First-principles data

formula; symmetry; functional; result
NaSmTe2; R-3m; r²SCAN+rVV10; "cell volume (hexagonal axes) 385.2 Å³; number of atoms in the cell 12"
Fe4Al3Si; P-1; DFT (r2SCAN); cell volume (Z = 2) 210.9 Å³
Sb₁₄Te₁₃Se₈; R3̄, No. 148; r²SCAN+rVV10; "cell volume (hexagonal axes) 3234 Å³; number of atoms in the cell 105"
K₂MgZr₂Se₆; C2/m, No. 12; r²SCAN+rVV10; "cell volume 607.9 Å³; number of formula units Z 2; volume per atom 27.63 Å³"
MgZn₃Se₄; P4̄3m, No. 215; PET-MAD-S 1.6 (machine-learned potential); "cell volume 188.6 Å³; number of formula units Z 1"
NaCuAl₂S₄; Pmn2₁, No. 31; DFT (r2SCAN); "cell volume 327.8 Å³; number of formula units Z 2; volume per atom 20.49 Å³"
PbBi2O4; C2; optB86b-vdW; cell volume (56 atoms) 1035 Å³
Ir₃Cu₃Al₂; R3̄m, No. 166; DFT-PBE; "cell volume (hexagonal axes) 332.2 Å³; number of atoms in the cell 24; volume per atom 13.84 Å³"